Computed values

compound & symmetry & functional & remark & result \\
\hline
CaIrTh & Cmcm, no. 63 & r2SCAN+rVV10 & - & magnetic moment 0.00 μB per formula unit \\
C2GaHf4In & R3m, no. 160 & r²SCAN & - & magnetic moment per formula unit 0.00 μB \\
FeNNi2Pt & P4/mmm, no. 123 & r²SCAN & not the ground state & total magnetic moment 0.60 μB/formula unit \\
Ag2ZrTeO6 & R-3 & r²SCAN & - & magnetic moment 0.00 μB/formula unit \\
calcium magnesium silicide (CaMgSi) & P4/nmm, no. 129 & vdW-DF-cx & - & magnetic moment per formula unit 0.00 μB \\
LiS2Sb & C2/c, no. 15 & r²SCAN & - & net moment 0.00 μB/formula unit \\
Hf7Au6Al2N5 & Cm & r²SCAN & - & total magnetic moment 0.00 μB/formula unit \\
Li6NH3 & R-3 & GGA-PBE & - & net moment per formula unit 0.00 μB \\
BFe6Ga2 & P4/mmm, no. 123 & r²SCAN & - & magnetic moment 14.18 μB per formula unit \\
Bi24Sb7Te48V & P1, no. 1 & r2SCAN+rVV10 & the magnetic order is undecided & total magnetic moment 2.00 μB per formula unit \\
Ag2CrO4Ti & Imma, no. 74 & PBE+U & - & magnetic moment per formula unit 0.00 μB \\
(Br2)(NH3)2 & R-3m & rev-vdW-DF2 & - & net magnetic moment 0.00 μB per formula unit \\
La4Ga3 & I-43d & r²SCAN & - & magnetic moment per formula unit 0.00 μB \\
CsCl-type thallium(I) bromide & Pm-3m, no. 221 & r²SCAN & - & magnetic moment per formula unit 0.00 μB \\
Y5Sb4Te & Immm & r2SCAN+rVV10 & - & net moment 0.00 μB/formula unit \\
O3TiV & Pm-3m, no. 221 & GGA-PBEsol & not the ground state & magnetic moment 3.0 μB per formula unit \\
Ac2Na3PuSe6 & C2/m, no. 12 & r2SCAN+rVV10 & - & net magnetisation 5.00 μB per formula unit \\
MgO4SiV & Imma, no. 74 & r2SCANh & - & net magnetisation 0.00 μB per formula unit \\
RhH3 & Immm & r2SCAN+rVV10 & - & magnetic moment per formula unit 0.00 μB \\
mercury(II) oxide (HgO) & P4_1, no. 76 & r2SCAN+D4 & - & total spin moment 0.00 μB/formula unit \\
HfLaO6Ta & Pna2_1, no. 33 & r2SCANh & - & total spin moment 0.00 μB/formula unit \\
BaO8V3 & C2/m, no. 12 & GGA-PBEsol & another spin order may be lower & total spin moment per formula unit 1.00 μB \\
CuTe3TlZr & Cmcm, no. 63 & r²SCAN & - & net moment per formula unit 0.00 μB \\
Ag3F7Fe & Cmmm, no. 65 & AM05 & other calculations of this phase find no net moment & net magnetic moment per f.u. 4.03 Bohr magnetons \\
Ba3LaO4 & R-3m, no. 166 & r²SCAN & - & net magnetisation 0.00 μB per formula unit \\
GeNi5O8 & C2/m, no. 12 & r2SCAN+U & - & total magnetic moment 0.00 μB/formula unit \\
CoO48Sc7W12 & P1, no. 1 & r²SCAN & - & total magnetic moment per formula unit 0.00 μB \\
Rh2Ti3Cl18 & I4122 & r2SCAN+U & - & magnetic moment 0.00 μB per formula unit \\
Sr7Ag7CuHg(AsO4)8 & Cm & r2SCANh & - & total spin moment per formula unit 0.00 μB \\
HfMn3Co3Ni & R-3m & r²SCAN & - & total spin moment per formula unit 14.20 μB \\
Co2MgNiO4 & C2/m, no. 12 & r2SCAN+U & - & net moment 4.0 μB/formula unit \\
Ba5O(O2)4 & I4mm & r²SCAN & - & total spin moment per formula unit 0.00 μB \\